Formula, Symmetry, Theory, Remark, Energy of mixing from Ta5W and Nb5W in the C2/m structure [meV/atom]
Ta2Nb3W, Cm, revTPSS, doubtful: it includes the strain energy of another functional's geometry, 6.981